When Ti$_2$SbP (P6$_3$/mmc) is calculated with r2SCAN meta-GGA, the unit-cell volume is 144.2 Å³ and the number of formula units Z is 2.
We ran r2SCAN meta-GGA on BaZr5O11 (P21/c) and found that its unit-cell volume (Z = 4) is 1004 Å³.
When Sr$_2$AuO$_2$I (R$\bar{3}$m) is calculated with DFT (PBEsol), the unit-cell volume (hexagonal axes, 18 atoms) is 436.4 Å³.
We ran BLYP on PtGe (P213) and found that its unit-cell volume is 147.7 Å³ and its number of atoms in the cell is 8.